According to r2SCANh, RuSc3C4 (Immm, No. 71) has a total magnetic moment per formula unit of 0.00 Bohr magnetons.
According to PBEsol+SOC, PrKS2 (R-3m, No. 166) (remark: other calculations of this phase find no net moment) has a total magnetic moment per formula unit of 1.95 Bohr magnetons.
According to r2SCAN meta-GGA, Cr2Li3O5 (Cm, No. 8) (remark: another spin order may be lower) has a total magnetic moment per formula unit of 5.0 Bohr magnetons.
According to r2SCAN meta-GGA, NaRhTl2 (Cmcm) has a total magnetic moment per formula unit of 0.00 Bohr magnetons.
At the GGA-PBEsol level, Mg3N (R-3c) shows a total magnetic moment per formula unit of 0.00 Bohr magnetons.
At the r2SCAN meta-GGA level, VCoB (Pnma) (remark: the magnetic order is undecided) shows a total magnetic moment per formula unit of 0.4 Bohr magnetons.
According to r2SCAN meta-GGA, Pd13Y3Sb2 (P4/mmm, No. 123) has a total magnetic moment per formula unit of 0.00 Bohr magnetons.
At the r2SCAN+D4 level, (NO)(BrF4) (I4cm) shows a total magnetic moment per formula unit of 0.00 Bohr magnetons.